First-principles data

At the r2SCAN level, ZrSc₃N₄ (Pm3̄m) shows a length of lattice vector a of 4.525 angstrom, a volumetric mass density of 5.056 g/cm³ and a mean NN distance of 2.263 angstrom.